r2SCAN gives Er₃Cu₄Si₄ (space group Immm, orthorhombic) a heat capacity at constant volume (50 K) of 72 J/(mol K), a heat capacity at constant volume (100 K) of 157 J/(mol K), a heat capacity at constant volume (200 K) of 230 J/(mol K), a heat capacity at constant volume (298 K) of 252 J/(mol K), a heat capacity at constant volume (600 K) of 268 J/(mol K) and a heat capacity at constant volume (1000 K) of 272 J/(mol K).
r2SCAN predicts that LaMoN3 (space group R3c) has a phonon contribution to the entropy (T = 50 K) of 9.0 J/(mol K), a phonon contribution to the entropy (T = 100 K) of 30.5 J/(mol K), a phonon contribution to the entropy (T = 200 K) of 72.5 J/(mol K), a phonon contribution to the entropy (T = 298 K) of 107.0 J/(mol K), a phonon contribution to the entropy (T = 600 K) of 182.0 J/(mol K) and a phonon contribution to the entropy (T = 1000 K) of 242.5 J/(mol K).
r2SCAN gives YPtAl (space group Pnma, orthorhombic) an energy above the ground-state hull of 0.0 meV atom⁻¹, a cohesive energy per atom of 5.71 eV/atom, a total DOS at the Fermi energy of 0.47 per eV per atom, an unrenormalized Sommerfeld coefficient γ0 of 3.33 mJ/(mol K²), a ρ_calc of 8.78 g cm⁻³ and a formation energy per atom including spin-orbit coupling of -1.235 eV/atom.
r2SCAN+rVV10 predicts that ScInS3 (space group P21/m) has a heat capacity at constant volume (50 K) of 31.5 J/(mol K), a heat capacity at constant volume (100 K) of 66.0 J/(mol K), a heat capacity at constant volume (200 K) of 101.5 J/(mol K), a heat capacity at constant volume (298 K) of 113.0 J/(mol K), a heat capacity at constant volume (600 K) of 121.5 J/(mol K) and a heat capacity at constant volume (1000 K) of 123.5 J/(mol K).
r2SCAN+rVV10, quasi-harmonic to first order, at constant pressure, with the electrons' part, if any predicts that Ca₂LaRuO₆ (space group Pc, monoclinic) has a constant-pressure heat capacity Cp at 300 K computed with the r2SCAN functional of 202 J/(mol K).
r2SCAN gives Pt₄B (space group P4/nmm, tetragonal) an energy above the ground-state hull of 61 meV atom⁻¹, a cohesive energy per atom of 5.91 eV/atom, a total DOS at the Fermi energy of 0.54 per eV per atom, an unrenormalized Sommerfeld coefficient γ0 of 6.35 mJ/(mol K²), a ρ_calc of 18.87 g cm⁻³ and a formation energy per atom including spin-orbit coupling of -0.108 eV/atom.
r2SCAN predicts that Y₃Pt₈Au (space group R3m, rhombohedral) has an energy above the ground-state hull of 15 meV atom⁻¹, a cohesive energy per atom of 6.13 eV/atom, a total DOS at the Fermi energy of 0.49 per eV per atom, an unrenormalized Sommerfeld coefficient γ0 of 13.9 mJ/(mol K²), a ρ_calc of 15.32 g cm⁻³ and a formation energy per atom including spin-orbit coupling of -1.001 eV/atom.
r2SCAN+rVV10 predicts that Rb₂AgNbS₄ (space group Fddd, orthorhombic) has a heat capacity at constant volume (50 K) of 83.2 J/(mol K), a heat capacity at constant volume (100 K) of 131.2 J/(mol K), a heat capacity at constant volume (200 K) of 170.4 J/(mol K), a heat capacity at constant volume (298 K) of 184.0 J/(mol K), a heat capacity at constant volume (600 K) of 195.2 J/(mol K) and a heat capacity at constant volume (1000 K) of 197.6 J/(mol K).
PBEsol+DMFT gives an Ir₂CoZn(1 0 0) slab (space group I4̄m2, tetragonal) (t_film = 7.4 Å) an electronic specific-heat coefficient γ of 25.912 mJ/(mol K²).
r2SCAN+rVV10 gives BaSrNiGa (space group R3m) an energy above the ground-state hull of 61 meV atom⁻¹, a cohesive energy per atom of 3.27 eV/atom, a total DOS at the Fermi energy of 1.17 per eV per atom, an unrenormalized Sommerfeld coefficient γ0 of 11.04 mJ/(mol K²) and a ρ_calc of 4.39 g cm⁻³.
r2SCAN gives MgBe₂S₃ (space group Cc, monoclinic) a heat capacity at constant volume (50 K) of 12.6 J/(mol K), a heat capacity at constant volume (100 K) of 43.2 J/(mol K), a heat capacity at constant volume (200 K) of 93.0 J/(mol K), a heat capacity at constant volume (298 K) of 117.6 J/(mol K), a heat capacity at constant volume (600 K) of 140.4 J/(mol K) and a heat capacity at constant volume (1000 K) of 146.4 J/(mol K).
r2SCAN predicts that Sr₂Mg₃Al (space group R3̄m, rhombohedral) has an energy above the ground-state hull of 30 meV atom⁻¹, a cohesive energy per atom of 2.18 eV/atom, a total DOS at the Fermi energy of 0.67 per eV per atom, an unrenormalized Sommerfeld coefficient γ0 of 9.54 mJ/(mol K²) and a ρ_calc of 2.62 g cm⁻³.